First-principles data

## InIrLa$_{2}$C (P4/mmm)
DFT-r2SCAN results
electrons per atom (filled shells, In 5s): 1.2
band centre from the Fermi level (filled shells, In 5s): -5.64 eV
electrons per atom (filled shells, In 5p): 1.9
band centre from the Fermi level (filled shells, In 5p): -1.65 eV
electrons per atom (filled shells, C 2p): 3.2
band centre from the Fermi level (filled shells, C 2p): -3.68 eV

## AmCu$_{2}$La$_{3}$O$_{8}$ (P4mm)
DFT-r2SCAN results
magnetic moment: 0.39 μB per atom

## Ba4Pd3Si (Pmm2)
DFT-r2SCAN results
remark: metallic, and in good metals electrons carry most of the heat
bulk over shear modulus: 2.97
longitudinal sound speed: 2.65 km/s
transverse sound speed: 1.28 km/s
mean sound speed: 1.44 km/s
Debye temperature: 135 K
minimum lattice thermal conductivity: 0.29 W/(m K)

## AlBNP (Pmm2), +2.4% uniaxial strain parallel to [001]
PET-MAD-S 1.6 (machine-learned potential) results
remark: doubtful: it relaxed to a cell whose proportions differ from the given one's by over 8%
energy relative to the unstrained cell: 4.084 meV/atom
uniaxial stress, positive in tension: 4.680 GPa

## WLu$_{6}$O$_{12}$ (R-3)
DFT-r2SCAN results
electron density of states mass: 11 m_e
effective density of conduction states at 300 K: 9e+20 per cm³
distance to the next conduction band: 0.09 eV
hole mass: 3.7 m_e
hole density of states mass: 11 m_e
effective density of valence states at 300 K: 8.9e+20 per cm³

## MgS (R3m), Cl on the S site, 3a position (0, 0, 0.53), optimal growth conditions for forming this defect
r2SCAN with HSE06 band edges results
remark: further charges may be stable
formation energy with Fermi level in mid gap: -0.27 eV

## InPd$_{2}$Np$_{2}$ (P4/mbm)
DFT-r2SCAN results
states at the Fermi level: 0.54 per eV per atom

## MgSnAs$_{2}$O$_{8}$ (C2/m), 300 K
DFT-r2SCAN results
frequency below which heat is carried (50%): 70 cm-1
frequency below which heat is carried (90%): 208 cm-1

## La4N2Te2Se (C2/m), at 300 K
r2SCAN+rVV10 results
frequency below which heat is carried in 100 nm grains (50%): 62 cm-1
frequency below which heat is carried in 100 nm grains (90%): 332 cm-1

## Ca$_{5}$P$_{8}$ (C2/m)
DFT-r2SCAN results
electrons per atom (filled shells, P 3p): 4.1
band centre from the valence band top (filled shells, P 3p): -2.30 eV

## amorphous Hf67Y33 oxynitride with 22% N
r2SCAN+rVV10 results
remark: a learned potential made the glass
harmonic heat capacity (500 K): 0.341 J/(g K)
harmonic heat capacity (600 K): 0.352 J/(g K)

## Ni4Sb3Te5 (R3)
DFT-r2SCAN results
volume: 21.4 Å³ per atom

## cubic TaIr$_{3}$(110)/cubic CoSi$_{2}$(110)
r2SCAN+rVV10 results
work of separation: 5.17 J/m²
shortest distance across: 2.35 Å
contact potential: -0.234 eV

## C$_{6}$H$_{10}$S (C2/c)
r2SCAN+rVV10 results
mean phonon frequency (C): 747 cm-1
mean phonon frequency (H): 1624 cm-1
mean phonon frequency (S): 265 cm-1

## ZnHgO$_{2}$ (R-3m), -1.6% equibiaxial strain in (10-10)
DFT-HSE06 results
remark: doubtful: a label or description may not fit the structure that was computed
electron effective mass: 0.39 electron masses

## AuTl$_{2}$Br$_{4}$ (P4/mmm)
r2SCAN+rVV10 results
electron effective mass: 1.90 electron masses